PET-OMAD-S (machine-learned potential) predicts that Zn3CdO4 in Pm-3m (remark: doubtful: the cell and its end members may not have kept one structure) has an energy of mixing from CdO and ZnO in the Fm-3m structure of 91.17 meV/atom.